| compound | symmetry | case | theory | remark | result |
|---|---|---|---|---|---|
| (310) orthorhombic AgNbO(SeO3)2 surface | Cmcm | top layer OSe (out of O2Se), then 2 O, a half-occupied layer of Ag, Se, 2 O, O (out of O2Se) and Nb2O2 | r2SCAN+rVV10 | - | surface energy σ 0.41 J/m2 |
| BaIn2Se4 | Fddd | Ba vacancy, site 8b at 0.12 0.12 0.62, in the growth that favours it most | r2SCAN+rVV10 with HSE06 band edges | - | E_form (EF at midgap) 1.21 eV |
| C18H14CuN8 | P-1 | - | r2SCAN+rVV10 shifted to the HSE06 gap | - | long-wavelength index of refraction 1.73; electronic dielectric constant 2.98; real part of the complex refractive index at 589 nm 1.76; long-wavelength refractive-index anisotropy 0.225; birefringence Δn at 589 nm 0.249; V-number 32 |
| 4H-SiC | P6_3mc | Ti dopant on a Si site complexed with interstitial C | HSE06 hybrid DFT | - | total magnetic moment in charge state +2 0 μB; total magnetic moment in charge state 0 0 μB; total magnetic moment in charge state -1 1 μB; total magnetic moment in charge state -2 0 μB |
| monoclinic nickel manganese sulfide (Ni2MnS6) | C2/m | - | r2SCAN+rVV10 | - | d(log moment)/d(log volume) 0.21; bulk modulus B 29.3 GPa |
| tetragonal Ru-Pt compound Ru3Pt5 | P4/mmm | - | r2SCAN meta-GGA | - | real part of the dielectric constant at a wavelength of 633 nm -25; Im(ε) at 633 nm 31 |
| tetragonal Sr3Cu2Sc2O5Se2 | I4/mmm | - | HSE06 hybrid DFT | - | electronic dielectric constant 5.02; RI 2.24; n_max − n_min 0.102; reflectivity below the band gap 0.146; electronic polarizability 30.7 Å³ per formula unit |
| monoclinic NaH3As2O7 | C2/m | - | r2SCAN meta-GGA | - | main component Vzz of the EFG tensor at Na -0.93 ×10²¹ V/m²; (Vxx − Vyy)/Vzz at the Na site 0.39; magnitude of the Na quadrupole coupling constant 2.33 MHz; highest zero-field quadrupole resonance frequency of the Na nuclei 1.20 MHz |
| hexagonal Y3Ge3Si2 | P-62m | - | r2SCAN meta-GGA | - | Y-4d N(EF) per eV per Y atom 0.60; Ge-4s N(EF) per eV per Ge atom 0.073; Ge-4p N(EF) per eV per Ge atom 0.31; Si-3p N(EF) per eV per Si atom 0.22 |
| monoclinic potassium yttrium plutonium telluride (K3YPu2Te6) | C2/m | - | r2SCAN+rVV10 shifted to the HSE06 gap | - | long-wavelength index of refraction 2.39; electronic dielectric constant 5.71; real part of the complex refractive index at 589 nm 2.65; long-wavelength refractive-index anisotropy 0.218; birefringence Δn at 589 nm 0.433; direct-transition absorption onset at α = 1 × 10⁴ cm⁻¹ 2.23 eV |
| rhombohedral ordered Ta0.5Nb0.5S2 | R3m | - | r2SCAN meta-GGA | - | lowest plasma energy Ep over electric-field directions 0.34 eV; second-largest principal plasma energy ħω_p as a fraction of the largest 1; solar absorptivity of a planar surface 69 %; visible light transmittance of a film 10 nm thick 71 %; Q_LSP (−ε′/ε″) at 633 nm 0.00; R at 633 nm 23 % |
| BaAg2SiSe2S2 | Fmm2 | - | r2SCAN+rVV10 | - | E above hull 15 meV atom⁻¹; cohesion energy 4.11 eV per atom; theoretical density 5.19 g/cc |
| Sr2ZnHfS5 | Cmc21 | - | HSE06 hybrid DFT | - | calculated Eg (direct) 2.00 eV; calculated Eg (with SOC) 1.91 eV; calculated direct band gap with SOC 2.00 eV |
| cubic strontium nickel germanide (SrNiGe) | P2_13 | - | r2SCAN meta-GGA | - | reflectance (λ = 450 nm) 51 %; reflectance (λ = 550 nm) 55 %; reflectance (λ = 633 nm) 55 %; reflectance (λ = 650 nm) 54 % |
| rhombohedral Ag-Cu-Al compound AgCu2Al4 | R-3m | neutral Cu monovacancy, vs. pure elements, 28 atoms/cell | DFT-LDA | doubtful: it includes the strain energy of another functional's geometry | defect formation energy 0.98 eV |
| tetragonal LaAgOTe | P4/nmm | - | r2SCAN + spin-orbit coupling | - | Seebeck coefficient at zero doping and T = 900 K 302 μV/K |
| tetragonal Y4SbTe7 | P-4m2 | - | r2SCAN+rVV10 | - | free-carrier plasma frequency 4.93 eV; rms electron group velocity at EF 13.8 ×10⁵ m/s; ρ0 × λ 28.5 ×10⁻¹⁶ Ω m²; minimum plasma frequency 0.18 eV; maximum plasma frequency 6.04 eV; ρ × λ (best axis) 19.0 ×10⁻¹⁶ Ω m² |
| (331) cubic Rb2B12H12 surface | Fm-3 | top layer H (out of BH), then H (out of BH2), BH (out of B2H), H (out of BH), B (out of BH), B (out of B2H), B, RbH, BH (out of BH2), BH, B (out of BH) and BH2, from the bulk band edges | HSE06 hybrid DFT | - | surface ionization potential 7.97 eV |
| monoclinic FeSbSe | P2_1/c | As dopant on a Se site, at the allowed chemical potentials that minimize its formation energy | r2SCAN with HSE06 band edges | Its formation energy is below zero at every Fermi level, so either the crystal takes up this defect in bulk, or a competing phase that would limit it isn't listed | E_form (EF at midgap) -0.22 eV |
| trigonal Mg-Nb-Co compound MgNb3Co8 | P3m1 | - | r2SCAN meta-GGA | - | occupation n_4d per Nb atom 4.5; occupied Nb 4d band centre relative to EF -2.36 eV; occupation n_3d per Co atom 7.7; occupied Co 3d band centre relative to EF -2.79 eV |
| orthorhombic La-Ir-Al compound LaIrAl | Pbcm | - | r2SCAN meta-GGA | - | ratio of absorption cross-section to particle volume for a small sphere suspended in water at wavelengths of 400 to 700 nm 14 μm²/μm³; ratio of absorption cross-section to particle volume for a small sphere suspended in water at wavelengths of 700 to 1350 nm 4.5 μm²/μm³ |
| Zr2Ti4C3S3 | C2/c | - | r2SCAN meta-GGA | - | mean atoms-in-molecules (AIM) basin volume for Zr 12.0 Å3; mean atoms-in-molecules (AIM) basin volume for Ti 9.0 Å3; mean atoms-in-molecules (AIM) basin volume for C 14.1 Å3; mean atoms-in-molecules (AIM) basin volume for S 20.0 Å3 |
| tetragonal Pd-Tl compound PdTl2 | I4/mcm | - | r2SCAN+SOC | doubtful: it includes the strain energy of another functional's geometry | ΔEf -0.17 eV per atom |
| TaRuAs | F-43m | Ge on As's site, in the growth that favours it most | r2SCAN with HSE06 band edges | - | E_form (EF at midgap) 0.34 eV |